Computed values

Formula; Symmetry; Method; Result
indium mononitride; F-43m; PBE; "cell volume V 130.5 Å³; number of atoms in the cell 8"
MgCdHg₂Se₄; I-42m; PBEsol; "volume of the conventional unit cell 449.0 Å³; number of formula units Z 2"
BaLa2O4; Fd-3m; r²SCAN; unit-cell volume (56 atoms) 1155 Å³
C₁₂H₁₉BO₃; P-1; r²SCAN+rVV10; unit cell volume (70 atoms) 575.4 Å³
CuSbAs₂; I-42d; r²SCAN; "unit cell volume (Z = 4) 386.7 Å³; volume per atom 24.17 Å³"
ScAlN2; P4/mmm; vdW-DF3-opt1; "volume of the conventional unit cell 39.93 Å³; number of atoms in the cell 4"
Cd₃Hg₅Se₄Te₄; R3m; r²SCAN; "unit-cell volume (hexagonal axes) 1555 Å³; number of atoms in the cell 48"
C10H12N2O8S2; P-1; rVV10; "cell volume V 349.6 Å³; number of formula units Z 1"